Calculated properties

| formula | symmetry | theory | remark | result |
|---|---|---|---|---|
| Pd8B3C | P422 | HSE06 hybrid DFT | - | volume of the unit cell 140.0 Å³; number of atoms in the cell 12; volume per atom 11.66 Å³ |
| orthorhombic TaAu2 | Immm | DFT (PBEsol) | - | volume of the conventional unit cell 100.7 Å³; number of atoms in the cell 6 |
| MoPtS4 | P2/m | DFT-LDA | - | cell volume (6 atoms) 103.5 Å³ |
| LiTiZnGa | Pmmm | r2SCAN meta-GGA | - | unit cell volume (4 atoms) 60.17 Å³ |
| monoclinic Cu2Ga2SeS3 | C2 | HSE06+D3 | - | cell volume V (16 atoms) 302.4 Å³ |
| monoclinic Zn24InGa23O24N24 | Cm | r2SCAN meta-GGA | - | unit cell volume 2260 Å³; number of formula units Z 2 |
| mu-Nb6Co7 | R-3m | r2SCAN meta-GGA | - | volume of the conventional unit cell (hexagonal axes, 39 atoms) 540.5 Å³ |
| trigonal In2GaSb2As | P3m1 | rSCAN | - | unit cell volume (Z = 1) 184.8 Å³ |
| monoclinic Cr3Au7 | C2/m | DFT (PBEsol) | not the ground state | cell volume V 328.1 Å³; number of formula units Z 2; volume per atom 16.40 Å³ |
| orthorhombic PbZrO4 | Cmmm | r2SCAN+rVV10 | - | unit cell volume (Z = 2) 160.3 Å³ |
| tetragonal Y2Ga2Ge2N | I4/mmm | PET-OMAD-S (machine-learned potential) | - | cell volume 254.3 Å³; number of atoms in the cell 14 |
| CuI7 | Cm | r2SCAN+rVV10 | - | unit-cell volume (16 atoms) 606.2 Å³ |
| tetragonal lanthanum oxytelluride | I4/mmm | PET-OMAD-S (machine-learned potential) | - | volume of the conventional unit cell 212.2 Å³; number of formula units Z 2 |
| trigonal AgGaNb2S5 | P3m1 | r2SCAN+rVV10 | - | unit cell volume 344.9 Å³; number of atoms in the cell 18 |
| 2H-copper gallium oxide | P63/mmc | r2SCAN meta-GGA | - | cell volume 87.09 Å³; number of atoms in the cell 8 |
| monoclinic In2GaAl2P5 | Cm | DFT-LDA | - | unit cell volume 434.7 Å³; number of atoms in the cell 20 |
| monoclinic Pb5S2SeTe2 | C2/m | PET-OMat-S (machine-learned potential) | - | volume of the conventional unit cell 617.0 Å³; number of formula units Z 2 |
| hexagonal Lu4SnN2S | P-6m2 | vdW-DF2 | - | volume of the conventional unit cell 152.7 Å³; number of formula units Z 1 |
| monoclinic copper indium telluride | C2/m | PET-OMAD-S (machine-learned potential) | - | unit cell volume (Z = 2) 191.3 Å³; volume per atom 23.91 Å³ |
| RuHg3Sn | R-3m | r2SCAN+rVV10 | - | cell volume (hexagonal axes) 357.0 Å³; number of atoms in the cell 15 |
| orthorhombic Ce3In5 | Cmcm | r2SCAN meta-GGA | - | conventional cell volume 908.5 Å³; number of atoms in the cell 32 |
| tetragonal KFePdF6 | I4/mmm | r2SCAN+U | - | unit-cell volume (Z = 4) 546.1 Å³ |
| monoclinic RuIrSe4 | P2/m | r2SCAN+rVV10 | - | unit-cell volume 112.6 Å³; number of atoms in the cell 6 |
| Mn2TaAs2F3 | C2 | r2SCAN+rVV10 | - | cell volume V (Z = 2) 281.0 Å³; volume per atom 17.56 Å³ |
| In2AlN2As | P3m1 | PET-MAD-S 1.6 (machine-learned potential) | - | cell volume V (6 atoms) 105.2 Å³ |
| trigonal magnesium germanium nitride | P3m1 | AM05 | - | cell volume V (4 atoms) 49.12 Å³ |
| orthorhombic NaH3O2 | Pbca | r2SCAN+D3(BJ) | - | cell volume (Z = 8) 407.4 Å³; volume per atom 8.489 Å³ |
| monoclinic PdCoSi2 | P21/m | MACE-MPA-0 (machine-learned potential) | - | cell volume V (8 atoms) 105.1 Å³ |
| ZrAgIn | F-43m | HSE06 hybrid DFT | - | unit cell volume 270.4 Å³; number of atoms in the cell 12 |
| monoclinic Sr4LaMn5O13 | Pm | r2SCAN+U | - | unit cell volume (23 atoms) 288.4 Å³ |
| InS | Pnnm | r2SCAN meta-GGA | - | cell volume V (8 atoms) 198.8 Å³ |
| tetragonal La2NSeF | I-4m2 | r2SCAN meta-GGA | - | conventional cell volume (10 atoms) 210.1 Å³ |